Calculated properties

Sb2TeI (#166) / r²SCAN+rVV10 / VBM-referenced center of mass of the occupied Te 5p partial DOS -3.34 eV / number of electrons in occupied 5p states per I atom 5.2 / VBM-referenced center of mass of the occupied I 5p partial DOS -3.24 eV